Calculated properties

HfTi3N4 (P-6m2) by r²SCAN → unit-cell volume 80.33 Å³, number of formula units Z 1
CuAgCl2 (P-4m2) by LDA → unit cell volume (4 atoms) 83.17 Å³
ScAuSnS3 (Cmcm) by r²SCAN → cell volume V 538.5 Å³, number of formula units Z 4
Ru2PtPd (P4/mmm) by PBEsol → cell volume V 56.09 Å³, number of formula units Z 1, volume per atom 14.02 Å³